formula  space group  method  remark  magnetic moment per formula unit [μB]
As4BaCsFe4  P4/mmm, No. 123  DFT (r2SCAN)  -  0.00
MnOF  Pm  r2SCAN+U  -  2.7
Cr3I4Li3S4  R3m, No. 160  DFT (r2SCAN)  the magnetic order is undecided  9.00
Na2Ti2O5  C2/m  hybrid DFT (HSE06)  -  0.00
I8Li2Mn3  R-3m, No. 166  r2SCAN+rVV10  -  0.00
L12 GeNi3  Pm-3m, No. 221  DFT (r2SCAN)  -  0.00
Zr2VGe3Sb3  P4/nmm  DFT (r2SCAN)  -  0.00
CoO6Pr2Zr  Fm-3m, No. 225  DFT-PBE  another spin order may be lower  5.0